DFT results

## SrY2O4 (Pnma), neutral O vacancy, site 4c at 0.37 0.25 0.52, O-rich
DFT-r2SCAN results
unrelaxed defect formation energy: 7.17 eV
total moment difference (final − initial): 0.0 μ_B

## Bi3SbTe6 (R-3m), neutral Bi vacancy, Bi-rich
r²SCAN+rVV10 results
unrelaxed defect formation energy: 2.25 eV